Calculated properties

Ag2ScInO4 (space group P-3m1), electrons by r2SCAN with spin–orbit coupling => highest power factor over relaxation time (300 K) 2.6 ×10¹⁰ W/(m K² s), highest power factor over relaxation time (600 K) 6.8 ×10¹⁰ W/(m K² s), highest power factor over relaxation time (900 K) 11 ×10¹⁰ W/(m K² s)
ScNaS2 (space group R-3m, rhombohedral), conduction electrons by r2SCAN with spin–orbit coupling => highest power factor over relaxation time (300 K) 15 ×10¹⁰ W/(m K² s), highest power factor over relaxation time (600 K) 43 ×10¹⁰ W/(m K² s), highest power factor over relaxation time (900 K) 74 ×10¹⁰ W/(m K² s)
SbS2 (space group C2/m), electrons by HSE06 with spin–orbit coupling => highest power factor over relaxation time (300 K) 12 ×10¹⁰ W/(m K² s), highest power factor over relaxation time (600 K) 39 ×10¹⁰ W/(m K² s), highest power factor over relaxation time (900 K) 65 ×10¹⁰ W/(m K² s)
HgZnS2 (space group Pmn21), holes by HSE06 with spin–orbit coupling => highest power factor over relaxation time (300 K) 8.3 ×10¹⁰ W/(m K² s), highest power factor over relaxation time (600 K) 20 ×10¹⁰ W/(m K² s), highest power factor over relaxation time (900 K) 40 ×10¹⁰ W/(m K² s)
SnPdS3 (space group C2/m, monoclinic), conduction electrons by r2SCAN with spin–orbit coupling => highest power factor over relaxation time (with a coefficient of at least 100 microvolt per K, 600 K) 21 ×10¹⁰ W/(m K² s)
ScAgSn (space group P-62m), electrons by HSE06 with spin–orbit coupling => highest power factor over relaxation time (300 K) 1.4 ×10¹⁰ W/(m K² s), highest power factor over relaxation time (600 K) 1.5 ×10¹⁰ W/(m K² s), highest power factor over relaxation time (900 K) 2.0 ×10¹⁰ W/(m K² s)
Pd4Zr2HfAs4 (space group Pm, monoclinic), conduction electrons by r2SCAN with spin–orbit coupling (remark: The undoped crystal's own electrons and holes change the coefficient by 10 μV/K or more up to 10²¹ per cm³ at 300 K, up to 10²¹ at 600 K and up to 10²¹ at 900 K, and the second set's often at heavier doping and lower temperature too. Those values, of which some even have their sign reversed, hang on the overlap, and on giving electrons and holes the same relaxation time. r2SCAN can close a real gap. HSE06 gives these bands no gap) => highest power factor over relaxation time (300 K) 0.99 ×10¹⁰ W/(m K² s), highest power factor over relaxation time (600 K) 2.9 ×10¹⁰ W/(m K² s), highest power factor over relaxation time (900 K) 3.0 ×10¹⁰ W/(m K² s)
InMg2PN4 (space group Pmn21, orthorhombic), conduction electrons by r2SCAN with spin–orbit coupling => highest power factor over relaxation time (300 K) 2.3 ×10¹⁰ W/(m K² s), highest power factor over relaxation time (600 K) 6.3 ×10¹⁰ W/(m K² s), highest power factor over relaxation time (900 K) 11 ×10¹⁰ W/(m K² s)
Li2O2 (space group P-6m2), electrons by HSE06 with spin–orbit coupling => highest power factor over relaxation time (300 K) 13 ×10¹⁰ W/(m K² s), highest power factor over relaxation time (600 K) 44 ×10¹⁰ W/(m K² s), highest power factor over relaxation time (900 K) 90 ×10¹⁰ W/(m K² s)
NbAlO4 (space group P2/c, monoclinic), conduction electrons by r2SCAN with spin–orbit coupling => highest power factor over relaxation time (300 K) 14 ×10¹⁰ W/(m K² s), highest power factor over relaxation time (600 K) 32 ×10¹⁰ W/(m K² s), highest power factor over relaxation time (900 K) 38 ×10¹⁰ W/(m K² s)
Sr6BiAlB6O18 (space group R-3, rhombohedral), conduction electrons by r2SCAN with spin–orbit coupling (remark: The electrons are so heavy that they may hop rather than move in bands, which the calculation assumes) => highest power factor over relaxation time (300 K) 2.6 ×10¹⁰ W/(m K² s), highest power factor over relaxation time (600 K) 1.5 ×10¹⁰ W/(m K² s), highest power factor over relaxation time (900 K) 1.1 ×10¹⁰ W/(m K² s)
K3YB2O6 (space group Pnnm, orthorhombic), hole carriers by r2SCAN with spin–orbit coupling => highest power factor over relaxation time (300 K) 8.1 ×10¹⁰ W/(m K² s), highest power factor over relaxation time (600 K) 18 ×10¹⁰ W/(m K² s), highest power factor over relaxation time (900 K) 22 ×10¹⁰ W/(m K² s)
Ag2GaAlTe4 (space group I-4), electrons by HSE06 with spin–orbit coupling => highest power factor over relaxation time (300 K) 3.9 ×10¹⁰ W/(m K² s), highest power factor over relaxation time (600 K) 12 ×10¹⁰ W/(m K² s), highest power factor over relaxation time (900 K) 23 ×10¹⁰ W/(m K² s)
α-YSF, conduction electrons by HSE06 with spin–orbit coupling => highest power factor over relaxation time (300 K) 3.1 ×10¹⁰ W/(m K² s), highest power factor over relaxation time (600 K) 8.6 ×10¹⁰ W/(m K² s), highest power factor over relaxation time (900 K) 16 ×10¹⁰ W/(m K² s)
Zn2TeSe (space group P-4m2, tetragonal), hole carriers by HSE06 with spin–orbit coupling => highest power factor over relaxation time (300 K) 5.5 ×10¹⁰ W/(m K² s), highest power factor over relaxation time (600 K) 18 ×10¹⁰ W/(m K² s), highest power factor over relaxation time (900 K) 40 ×10¹⁰ W/(m K² s)
cotunnite HfO2 (space group Pnma), holes by HSE06 with spin–orbit coupling => highest power factor over relaxation time (300 K) 23 ×10¹⁰ W/(m K² s), highest power factor over relaxation time (600 K) 55 ×10¹⁰ W/(m K² s), highest power factor over relaxation time (900 K) 74 ×10¹⁰ W/(m K² s)
ZrSrSiO5 (space group C2/c, monoclinic), hole carriers by HSE06 with spin–orbit coupling => highest power factor over relaxation time (300 K) 31 ×10¹⁰ W/(m K² s), highest power factor over relaxation time (600 K) 40 ×10¹⁰ W/(m K² s), highest power factor over relaxation time (900 K) 41 ×10¹⁰ W/(m K² s)
anti-Ruddlesden-Popper Sr4Sb2O, conduction electrons by r2SCAN with spin–orbit coupling => highest power factor over relaxation time (300 K) 2.6 ×10¹⁰ W/(m K² s), highest power factor over relaxation time (600 K) 7.5 ×10¹⁰ W/(m K² s), highest power factor over relaxation time (900 K) 18 ×10¹⁰ W/(m K² s)
IrSbSe (space group Pca21, orthorhombic), conduction electrons by HSE06 with spin–orbit coupling => highest power factor over relaxation time (with a coefficient of at least 100 microvolt per K, 300 K) 3.1 ×10¹⁰ W/(m K² s), highest power factor over relaxation time (with a coefficient of at least 100 microvolt per K, 600 K) 15 ×10¹⁰ W/(m K² s)
Ag3SbSe2S2 (space group C2), electrons by HSE06 with spin–orbit coupling => highest power factor over relaxation time (with a coefficient of at least 100 microvolt per K, 600 K) 4.6 ×10¹⁰ W/(m K² s), highest power factor over relaxation time (with a coefficient of at least 100 microvolt per K, 900 K) 8.9 ×10¹⁰ W/(m K² s)
GaInTe3 (space group Cc, monoclinic), hole carriers by r2SCAN with spin–orbit coupling (remark: The undoped crystal's own electrons and holes change the coefficient by 10 μV/K or more up to 10¹⁸ per cm³ at 900 K, and the second set's often at heavier doping and lower temperature too. Those values hang on the gap, and on giving electrons and holes the same relaxation time. r2SCAN usually makes a gap too narrow. HSE06 gives these bands a gap of 1.18 eV) => highest power factor over relaxation time (with a coefficient of at least 100 microvolt per K, 300 K) 3.5 ×10¹⁰ W/(m K² s), highest power factor over relaxation time (with a coefficient of at least 100 microvolt per K, 600 K) 14 ×10¹⁰ W/(m K² s)
Bi2ZnCa2 (space group Cmc21, orthorhombic), hole carriers by r2SCAN with spin–orbit coupling (remark: The undoped crystal's own electrons and holes change the coefficient by 10 μV/K or more up to 10¹⁹ per cm³ at 300 K, up to 10²⁰ at 600 K and up to 10²⁰ at 900 K, and the second set's often at heavier doping and lower temperature too. Those values, of which some even have their sign reversed, hang on the overlap, and on giving electrons and holes the same relaxation time. r2SCAN can close a real gap. HSE06 gives these bands no gap) => highest power factor over relaxation time (300 K) 1.8 ×10¹⁰ W/(m K² s), highest power factor over relaxation time (600 K) 6.2 ×10¹⁰ W/(m K² s), highest power factor over relaxation time (900 K) 12 ×10¹⁰ W/(m K² s)
SnZnCu2Te3Se (space group Cm, monoclinic), conduction electrons by HSE06 with spin–orbit coupling => highest power factor over relaxation time (300 K) 2.9 ×10¹⁰ W/(m K² s), highest power factor over relaxation time (600 K) 10 ×10¹⁰ W/(m K² s), highest power factor over relaxation time (900 K) 20 ×10¹⁰ W/(m K² s)
fluorite-type RaF2, hole carriers by r2SCAN with spin–orbit coupling (remark: The holes are so heavy that they may hop rather than move in bands, which the calculation assumes) => highest power factor over relaxation time (300 K) 24 ×10¹⁰ W/(m K² s), highest power factor over relaxation time (600 K) 22 ×10¹⁰ W/(m K² s), highest power factor over relaxation time (900 K) 19 ×10¹⁰ W/(m K² s)